{"formula": "SrAuCuSi2", "sg": "I-4m2", "xc": "PET-OMAD-S (machine-learned potential)", "single-crystal elastic constant C44 [GPa]": 62.20, "Poisson's ratio (Voigt–Reuss–Hill average)": 0.260, "speed of sound (longitudinal, polycrystalline) [km s⁻¹]": 4.643, "transverse acoustic velocity vT in polycrystalline form [km s⁻¹]": 2.643, "elastic Debye temperature θD [K]": 333.1}
{"formula": "Cu2Ga2Sn", "sg": "P-3m1, No. 164", "xc": "PET-OMat-S (machine-learned potential)", "single-crystal elastic constant C44 [GPa]": 12.01, "Poisson's ratio (Voigt–Reuss–Hill average)": 0.425, "speed of sound (longitudinal, polycrystalline) [km s⁻¹]": 3.395, "transverse acoustic velocity vT in polycrystalline form [km s⁻¹]": 1.229, "elastic Debye temperature θD [K]": 158.0}
{"formula": "AlW8", "sg": "I4/mmm, No. 139", "xc": "MACE-MPA-0 (machine-learned potential)", "single-crystal elastic constant C44 [GPa]": 119.0, "Poisson's ratio (Voigt–Reuss–Hill average)": 0.335, "speed of sound (longitudinal, polycrystalline) [km s⁻¹]": 5.122, "transverse acoustic velocity vT in polycrystalline form [km s⁻¹]": 2.550, "elastic Debye temperature θD [K]": 338.5}
{"formula": "VMn2", "sg": "I4/mmm", "xc": "MACE-MPA-0 (machine-learned potential)", "single-crystal elastic constant C44 [GPa]": 85.86, "Poisson's ratio (Voigt–Reuss–Hill average)": 0.294, "speed of sound (longitudinal, polycrystalline) [km s⁻¹]": 6.372, "transverse acoustic velocity vT in polycrystalline form [km s⁻¹]": 3.439, "elastic Debye temperature θD [K]": 500.6}
{"formula": "Sc3Sb2S", "sg": "P-3m1, No. 164", "xc": "MACE-MPA-0 (machine-learned potential)", "single-crystal elastic constant C44 [GPa]": 59.97, "Poisson's ratio (Voigt–Reuss–Hill average)": 0.249, "speed of sound (longitudinal, polycrystalline) [km s⁻¹]": 4.945, "transverse acoustic velocity vT in polycrystalline form [km s⁻¹]": 2.859, "elastic Debye temperature θD [K]": 333.0}
{"formula": "Al5As2Sb3", "sg": "I-4m2, No. 119", "xc": "PET-OMAD-S (machine-learned potential)", "single-crystal elastic constant C44 [GPa]": 39.13, "Poisson's ratio (Voigt–Reuss–Hill average)": 0.272, "Vickers hardness HV from an empirical formula [GPa]": 4.496, "speed of sound (longitudinal, polycrystalline) [km s⁻¹]": 4.834, "transverse acoustic velocity vT in polycrystalline form [km s⁻¹]": 2.704, "elastic Debye temperature θD [K]": 300.5}
{"formula": "Ti5W3", "sg": "P4/mmm, No. 123", "xc": "PET-OMAD-S (machine-learned potential)", "single-crystal elastic constant C44 [GPa]": 17.47, "Poisson's ratio (Voigt–Reuss–Hill average)": 0.429, "speed of sound (longitudinal, polycrystalline) [km s⁻¹]": 4.061, "transverse acoustic velocity vT in polycrystalline form [km s⁻¹]": 1.431, "elastic Debye temperature θD [K]": 192.6}
{"formula": "ScZrRhCu", "sg": "F-43m", "xc": "HISS", "single-crystal elastic constant C44 [GPa]": 48.62, "Poisson's ratio (Voigt–Reuss–Hill average)": 0.350, "speed of sound (longitudinal, polycrystalline) [km s⁻¹]": 5.278, "transverse acoustic velocity vT in polycrystalline form [km s⁻¹]": 2.532, "elastic Debye temperature θD [K]": 328.3}
{"formula": "CaYB2Se6", "sg": "R-3, No. 148", "xc": "SevenNet-0 (machine-learned potential)", "single-crystal elastic constant C44 [GPa]": 12.38, "Poisson's ratio (Voigt–Reuss–Hill average)": 0.376, "speed of sound (longitudinal, polycrystalline) [km s⁻¹]": 3.584, "transverse acoustic velocity vT in polycrystalline form [km s⁻¹]": 1.598, "elastic Debye temperature θD [K]": 179.1}
{"formula": "La2Au4CuGa3", "sg": "P-4m2, No. 115", "xc": "PET-OMAD-S (machine-learned potential)", "single-crystal elastic constant C44 [GPa]": 18.36, "Poisson's ratio (Voigt–Reuss–Hill average)": 0.442}
{"formula": "Cd3Be2SSe4", "sg": "R3m", "xc": "MACE-MPA-0 (machine-learned potential)", "single-crystal elastic constant C44 [GPa]": 13.66, "Poisson's ratio (Voigt–Reuss–Hill average)": 0.350, "speed of sound (longitudinal, polycrystalline) [km s⁻¹]": 4.061, "transverse acoustic velocity vT in polycrystalline form [km s⁻¹]": 1.950, "elastic Debye temperature θD [K]": 226.8}
{"formula": "SrCa3Ga2", "sg": "P4mm, No. 99", "xc": "DFT (PBEsol)", "single-crystal elastic constant C44 [GPa]": 20.99, "direction-averaged ωp [eV]": 3.951, "in-plane Drude plasma frequency [eV]": 4.095, "ħω_p,c [eV]": 3.647, "product of resistivity and electron mean free path, averaged over directions [10⁻¹⁶ Ω m²]": 16.83, "ρ0λ within the basal plane [10⁻¹⁶ Ω m²]": 17.01}
{"formula": "NbFeNiSi2", "sg": "I-4m2, No. 119", "xc": "MACE-MPA-0 (machine-learned potential)", "single-crystal elastic constant C44 [GPa]": 94.13, "Poisson's ratio (Voigt–Reuss–Hill average)": 0.317, "speed of sound (longitudinal, polycrystalline) [km s⁻¹]": 6.911, "transverse acoustic velocity vT in polycrystalline form [km s⁻¹]": 3.579, "elastic Debye temperature θD [K]": 508.8}
{"formula": "Ti2SiGeO8", "sg": "I-4m2, No. 119", "xc": "SevenNet-0 (machine-learned potential)", "single-crystal elastic constant C44 [GPa]": 40.05, "Poisson's ratio (Voigt–Reuss–Hill average)": 0.369, "speed of sound (longitudinal, polycrystalline) [km s⁻¹]": 8.540, "transverse acoustic velocity vT in polycrystalline form [km s⁻¹]": 3.886, "elastic Debye temperature θD [K]": 597.1}
{"formula": "La2NiCuGe2", "sg": "P-6m2, No. 187", "xc": "PET-OMat-S (machine-learned potential)", "single-crystal elastic constant C44 [GPa]": 32.89, "Poisson's ratio (Voigt–Reuss–Hill average)": 0.342, "speed of sound (longitudinal, polycrystalline) [km s⁻¹]": 4.030, "transverse acoustic velocity vT in polycrystalline form [km s⁻¹]": 1.975, "elastic Debye temperature θD [K]": 236.6}
{"formula": "TiNi2In", "sg": "Fm-3m, No. 225", "xc": "r2SCAN meta-GGA", "single-crystal elastic constant C44 [GPa]": 75.23, "Poisson's ratio (Voigt–Reuss–Hill average)": 0.353, "speed of sound (longitudinal, polycrystalline) [km s⁻¹]": 5.319, "transverse acoustic velocity vT in polycrystalline form [km s⁻¹]": 2.533, "elastic Debye temperature θD [K]": 352.0}